First-principles data

- WSi2C3 (space group I-4m2), (100) surface, 7.8 Å film: HSE06 (remark: doubtful: it includes the strain energy of another functional's geometry) surface energy per unit area 1.66 J/m2
- tetragonal RhNi (space group I4$_{1}$/amd), (1 0 0) slab, 7.2 Å thick layer: HSE06 (remark: doubtful: it includes the strain energy of another functional's geometry) surface energy per unit area 2.51 J/m2
- tetragonal Ag$_{2}$InGaTe$_{4}$ (space group I$\bar{4}$), (1 0 1) slab: r2SCAN surface energy per unit area 0.30 J/m2
- tetragonal SrAg$_{5}$In (space group I$\bar{4}$m2), (1 0 0) slab, 3.6 Å thick layer: vdW-DF-C09 (remark: doubtful: it includes the strain energy of another functional's geometry) surface energy per unit area 1.21 J/m2
- alpha-PbO2-type MgF$_{2}$, (0 0 1) slab, F-terminated, with Mg beneath: r2SCAN surface energy per unit area 0.90 J/m2
- monoclinic InSbSe$_{3}$ (space group P2$_{1}$/m), (2 0 $\bar{1}$) slab: r2SCAN+rVV10 surface energy per unit area 0.35 J/m2
- cubic Nb$_{3}$Sb (space group Pm$\bar{3}$n), (2 1 0) slab: r2SCAN surface energy per unit area 2.16 J/m2
- CaCu5-type ThFe$_{5}$, (10$\bar{1}$1) slab, terminated by a half-occupied layer of Fe, with Fe and ThFe$_{2}$ beneath: r2SCAN surface energy per unit area 2.05 J/m2
- hexagonal MnPdGe (space group P$\bar{6}$2m), (10$\bar{1}$1) slab: r2SCAN surface energy per unit area 1.14 J/m2
- orthorhombic barium nickel oxide (BaNiO2) (space group Cmcm), (100) surface plane, 5.6 Å thick film: r2SCAN surface energy per unit area 1.09 J/m2
- tetragonal Ag$_{2}$HgI$_{4}$ (space group I$\bar{4}$2m), (1 0 1) slab, 11.3 Å thick layer: HSE06 surface energy per unit area 0.07 J/m2
- Au2Zn2In (space group P4/mbm), (100) surface, 3.9 Å film: HSE06 (remark: doubtful: it includes the strain energy of another functional's geometry) surface energy per unit area 0.83 J/m2
- Er2NiIn2Sn4 (space group Cmmm), (150) surface, no spin: r2SCAN+rVV10 surface energy per unit area 1.12 J/m2
- Y3Sc7O14 (space group P1), (001) surface: r2SCAN surface energy per unit area 1.33 J/m2
- orthorhombic SrTl$_{4}$Te (space group Cmcm), (0 1 0) slab: PBEsol surface energy per unit area 0.13 J/m2
- Bi(CO3)F (space group Amm2), (120) surface: r2SCAN+rVV10 surface energy per unit area 0.67 J/m2
- tetragonal Nb$_{4}$Mo$_{3}$Cr (space group P4/mmm), (1 1 0) slab, 4.5 Å thick layer: HSE12 (remark: doubtful: it includes the strain energy of another functional's geometry) surface energy per unit area 2.55 J/m2
- tetragonal MgIn$_{2}$Te$_{4}$ (space group I$\bar{4}$), (1 1 0) slab: r2SCAN+rVV10 (remark: may be polar) surface energy per unit area 0.55 J/m2
- In2Nb3F9 (space group C2/m), (001) surface, ending in 2 In over 5 F: r2SCAN surface energy per unit area 0.12 J/m2
- ErFe2Si2 (erbium iron silicide) (space group I4/mmm), (101) slab, terminated by a half-occupied layer of Er over Fe: r2SCAN surface energy per unit area 2.04 J/m2
- tetragonal ErZrIr$_{6}$ (space group P4/mmm), (1 1 2) slab: r2SCAN surface energy per unit area 2.28 J/m2
- triclinic La$_{8}$Ta$_{7}$PO$_{32}$ (space group P1), (1 1 1) slab: r2SCAN surface energy per unit area 0.91 J/m2
- hexagonal Zr$_{2}$In (space group P6$_{3}$/mmc), (10$\bar{1}$0) slab, 8.7 Å thick layer: optB88-vdW surface energy per unit area 1.77 J/m2
- tetragonal ZrNb$_{9}$ (space group P4/m), (5 0 1) slab: r2SCAN surface energy per unit area 2.38 J/m2